[r²SCAN+rVV10] BiSnGa [I4mm]: conventional cell volume (Z = 2) = 152.0 Å³
[r2SCAN] V3Nb2Si3B [Cmcm]: unit cell volume (Z = 4) = 470.2 Å³
[PBEsol] Zn6Pt3Ba2 [P-62m]: unit cell volume (11 atoms) = 222.4 Å³, volume per atom = 20.22 Å³
[r²SCAN+rVV10] LiScPdSn [F-43m]: volume of the unit cell = 271.0 Å³, number of formula units Z = 4
[PBEsol] CdZnMgGe3As6 [P1]: cell volume = 287.8 Å³, number of atoms in the cell = 12, volume per atom = 23.99 Å³
[vdW-DF-cx] ReSeS [C2/c]: unit cell volume = 942.2 Å³, number of formula units Z = 16
[OFR2] AlTa4C3 MAX phase: volume of the unit cell (16 atoms) = 202.4 Å³
[r2SCAN] Pt9RuW2 [P4/mmm]: volume of the unit cell (Z = 1) = 182.0 Å³
[r2SCAN] SnAuCo2 [P4/mmm] (remark: doubtful: it relaxed to a cell whose proportions differ from the given one's by over 8%): volume of the conventional unit cell = 60.60 Å³, number of atoms in the cell = 4, volume per atom = 15.15 Å³
[PBE+D3(BJ)] 3C-GaP: cell volume V (8 atoms) = 162.1 Å³, volume per atom = 20.27 Å³
[PBEsol] Ta2NbPAs2 [Pm]: volume of the conventional unit cell (6 atoms) = 105.6 Å³, volume per atom = 17.60 Å³
[r²SCAN+D3] Ba4Ge3S9Cl2 [P63]: volume of the unit cell = 1004 Å³, number of atoms in the cell = 36
[r2SCAN] PdBaNa [Pnma]: volume of the unit cell = 355.3 Å³, number of atoms in the cell = 12
[r2SCAN] Ge5Si [I-4m2]: cell volume (12 atoms) = 267.8 Å³
[r2SCAN] TiSc3O6 [Ia-3]: unit cell volume (80 atoms) = 931.2 Å³
[PBEsol] Cs2AsF5 [I4mm]: cell volume V = 357.0 Å³, number of formula units Z = 2
[HSE06] CrVO4-type VInO4: conventional cell volume = 326.9 Å³, number of atoms in the cell = 24
[PBEsol] ordered Cu2Al0.5Ga0.5S3 [Cm]: volume of the conventional unit cell (24 atoms) = 426.4 Å³
[r²SCAN+D3(BJ)] C3H5N3O8 [Cmc21]: conventional cell volume (Z = 4) = 756.6 Å³
[rev-vdW-DF2] Sc2MgTe4 [R-3m]: unit cell volume (hexagonal axes) = 602.9 Å³, number of atoms in the cell = 21
[PET-MAD-S 1.6 (machine-learned potential)] Ga4InNAs4 [R3m]: unit-cell volume (hexagonal axes, 30 atoms) = 636.5 Å³, volume per atom = 21.22 Å³
[PBE+D3(BJ)] PtVS2Se2 [P3m1]: cell volume = 115.0 Å³, number of atoms in the cell = 6
[PBEsol] MgNb2Ti [P4/mmm]: unit cell volume (4 atoms) = 71.59 Å³, volume per atom = 17.90 Å³
[r2SCAN] TlF3 [Im-3]: cell volume V (Z = 8) = 560.0 Å³